Computed values

Y4TeSe3 (P63/mmc), neutral vacancy on the tellurium sublattice (VTe) by r2SCAN+rVV10 -> vacancy-induced Δμ_tot 0.00 μB